{"formula": "TlFeF6", "sg": "P-31c", "xc": "r²SCAN+U", "hole mass (in the ab plane) [m_e]": 4.7, "hole mass (along c) [m_e]": 2.5}
{"formula": "Ag₂PbSnBr₆ (silver lead tin bromide)", "sg": "#148", "xc": "r²SCAN+rVV10", "hole mass (in the ab plane) [m_e]": 0.54, "hole mass (along c) [m_e]": 0.42}
{"formula": "P₄N₄F₈", "sg": "#14", "xc": "r²SCAN+rVV10", "hole mass (at 19° from the normal to the ab plane) [m_e]": 1.8}
{"formula": "Rb₂PbSnBr₆ (rubidium lead tin bromide)", "sg": "#14", "xc": "r²SCAN+rVV10", "hole mass (at 2° from the normal to the ab plane) [m_e]": 0.25, "hole mass (at 2° from a) [m_e]": 0.30, "hole mass (along b) [m_e]": 0.32}
{"formula": "Na2AgPaS4", "sg": "P2/m", "xc": "r2SCAN", "hole mass (at 3° from a) [m_e]": 0.51, "hole mass (along b) [m_e]": 1.1, "hole mass (at 3° from the normal to the ab plane) [m_e]": 5.4}
{"formula": "B₄CO₄", "sg": "#82", "xc": "r2SCAN", "hole mass (in the ab plane) [m_e]": 3.8, "hole mass (along c) [m_e]": 1.4}
{"formula": "KCrW₂O₈ (potassium chromium tungsten oxide)", "sg": "#164", "xc": "r²SCAN+U", "hole mass (in the ab plane) [m_e]": 3.4}
{"formula": "Rb₂Ni₂PdS₄ (rubidium nickel palladium sulfide)", "sg": "#69", "xc": "r2SCAN", "hole mass (along a) [m_e]": 2.3, "hole mass (along b) [m_e]": 4.0, "hole mass (along c) [m_e]": 37}